Simulation summary

## IrRh$_{2}$Li$_{3}$O$_{6}$ in No. 12
DFT (r2SCAN) results
conventional cell volume (Z = 2): 228.7 Å³

## Zn$_{6}$Se$_{3}$TeS$_{2}$ in No. 3
DFT (r2SCAN) results
unit cell volume (12 atoms): 245.7 Å³

## Li2SiS3 in Cmc21
DFT (r2SCAN) results
unit-cell volume: 472.7 Å³
number of atoms in the cell: 24
volume per atom: 19.70 Å³

## Al$_{4}$Y$_{5}$ in No. 12
DFT (r2SCAN) results
volume of the unit cell: 471.8 Å³
number of atoms in the cell: 18

## Nb$_{5}$Se$_{4}$ in No. 87
r2SCAN+rVV10 results
volume of the unit cell: 337.1 Å³
number of formula units Z: 2

## Ga$_{5}$N$_{4}$P in No. 119
vdW-DF2 results
cell volume V: 284.4 Å³
number of formula units Z: 2

## PdCo$_{6}$Rh in No. 38
PET-OMat-S (machine-learned potential) results
volume of the unit cell: 190.9 Å³
number of formula units Z: 2

## TiMn$_{2}$O$_{6}$ in No. 12
DFT (r2SCAN) results
unit-cell volume: 182.5 Å³
number of atoms in the cell: 18

## FeLu$_{3}$O$_{6}$ in No. 36
DFT (r2SCAN) results
volume of the unit cell: 504.9 Å³
number of atoms in the cell: 40
volume per atom: 12.62 Å³

## AlRu$_{4}$Hf$_{3}$ in No. 166
hybrid DFT (HSE06) results
unit cell volume (hexagonal axes, 24 atoms): 381.9 Å³

## TiRuIr2O8 in Pmmm
DFT-PBE results
cell volume V: 129.6 Å³
number of formula units Z: 1

## InCuAg$_{2}$ in No. 25
DFT (r2SCAN) results
unit cell volume: 68.47 Å³
number of atoms in the cell: 4

## HfV2In in P4/mmm
AM05 results
remark: not the ground state; doubtful
unit-cell volume (4 atoms): 67.34 Å³

## WMn in No. 221
SevenNet-0 (machine-learned potential) results
unit cell volume (2 atoms): 27.35 Å³

## Ba3SrHfO6 in R-3c, #167
hybrid DFT (HSE06) results
unit-cell volume (hexagonal axes, 66 atoms): 1163 Å³
volume per atom: 17.62 Å³

## SnPbCs in No. 82
DFT (r2SCAN) results
volume of the conventional unit cell (Z = 8): 1158 Å³

## Sn$_{2}$GaAlZn$_{4}$Ba$_{2}$ in No. 38
PET-OMat-S (machine-learned potential) results
cell volume V (20 atoms): 494.2 Å³

## Zn$_{7}$Se$_{2}$Te$_{5}$ in No. 160
DFT-PBEsol results
cell volume (hexagonal axes, 42 atoms): 1105 Å³
volume per atom: 26.30 Å³

## ordered Sr$_{0.5}$Ca$_{0.5}$Cl in No. 166
DFT (r2SCAN) results
volume of the unit cell (hexagonal axes, 12 atoms): 443.8 Å³

## Zn$_{2}$SnSiBi$_{4}$ in No. 82
PET-OMAD-S (machine-learned potential) results
cell volume (16 atoms): 511.9 Å³

## Al$_{2}$CuRh in No. 123
PET-OMat-S (machine-learned potential) results
volume of the conventional unit cell: 53.79 Å³
number of formula units Z: 1

## Ir$_{4}$RhLa$_{2}$Ge$_{3}$ in No. 115
DFT (r2SCAN) results
volume of the conventional unit cell (10 atoms): 186.8 Å³
volume per atom: 18.68 Å³

## KCuZrTe3 in Cmcm
r2SCAN+rVV10 results
unit cell volume (Z = 4): 695.3 Å³
volume per atom: 28.97 Å³

## Mo$_{2}$NbNi in No. 225
DFT-PBE results
cell volume (16 atoms): 243.3 Å³